Computed values

## Cr$_{2}$SiO$_{5}$ (Cmc2$_{1}$, orthorhombic)
r2SCAN results
remark: another spin order may be lower
magnetic moment per formula unit: 6.0 μB

## SrBe$_{3}$O$_{4}$ (P$\bar{6}$2c, hexagonal)
r2SCAN results
magnetic moment per formula unit: 0.00 μB